[DFT (r2SCAN)] Mg3Si2GeP6 [P31m, trigonal]: cell volume = 259.8 Å³, number of formula units Z = 1, volume per atom = 21.65 Å³
[WC] ZnMg3O4 [Pm-3m, cubic]: cell volume V = 76.69 Å³, number of atoms in the cell = 8, volume per atom = 9.586 Å³
[DFT (r2SCAN)] Bi2Mg2Ca [P-3m1, trigonal]: unit-cell volume = 150.6 Å³, number of formula units Z = 1, volume per atom = 30.12 Å³
[rVV10] PtTiSe4 [P2/m, monoclinic]: volume of the unit cell (6 atoms) = 135.6 Å³, volume per atom = 22.60 Å³
[MACE-MPA-0 (machine-learned potential)] HoFe3B2 [P6/mmm]: conventional cell volume = 66.42 Å³, number of formula units Z = 1
[r2SCAN+rVV10] zinc-blende magnesium selenide: unit cell volume (8 atoms) = 208.4 Å³
[DFT (r2SCAN)] Ga3CdLi2Sc6 [Immm, orthorhombic]: volume of the unit cell (24 atoms) = 467.9 Å³, volume per atom = 19.50 Å³
[DFT (LDA)] AlGa2YN4 [P2/m, monoclinic]: unit cell volume (Z = 1) = 82.20 Å³